Computed values

According to DFT-HSE06, CsCl-type KH (Pm-3m) (-2.4% biaxial strain in the (001) plane) has a frequency of the lowest Γ-point optical mode (negative values denote imaginary frequencies) of 440.6 1/cm.

At the DFT-r2SCAN level, ScGa4AlN6 (P3m1, No. 156) shows a frequency of the lowest Γ-point optical mode (negative values denote imaginary frequencies) of 56.83 1/cm, an ε∞ (isotropic average) of 5.508, an orientationally averaged refractive index in the long-wavelength limit of 2.347 and a ne − no of -0.029.

According to DFT-r2SCAN, wurtz-stannite CZSiS (+1.5% biaxial strain parallel to (001)) has a frequency of the lowest Γ-point optical mode (negative values denote imaginary frequencies) of 64.92 1/cm, an ε∞ (isotropic average) of 6.659 and an orientationally averaged refractive index in the long-wavelength limit of 2.580.

According to DFT-PBEsol, Ba2SrO3 (Immm, No. 71) has a frequency of the lowest Γ-point optical mode (negative values denote imaginary frequencies) of 72.22 1/cm, an ε∞ (isotropic average) of 4.187 and an orientationally averaged refractive index in the long-wavelength limit of 2.046.

At the DFT-r2SCAN level, CsRbY2O4 (P-6m2, No. 187) (at the lattice parameters of CsRbLa2O4) shows a frequency of the lowest Γ-point optical mode (negative values denote imaginary frequencies) of 35.67 1/cm, an ε∞ (isotropic average) of 3.591, an orientationally averaged refractive index in the long-wavelength limit of 1.895 and a ne − no of -0.102.

According to DFT-r2SCAN, MnRh2Si (Fm-3m, No. 225) has a frequency of the lowest Γ-point optical mode (negative values denote imaginary frequencies) of 201.9 1/cm.

According to r²SCAN+D3(BJ)-ATM, NH4At (Imm2) has a frequency of the lowest Γ-point optical mode (negative values denote imaginary frequencies) of -111.9 1/cm, an ε∞ (isotropic average) of 3.147 and an orientationally averaged refractive index in the long-wavelength limit of 1.774.

According to PET-OMat-S (machine-learned potential), Ir2PtNi (I-4m2, No. 119) (+1.5% biaxial strain parallel to (001)) has a frequency of the lowest Γ-point optical mode (negative values denote imaginary frequencies) of 130.6 1/cm.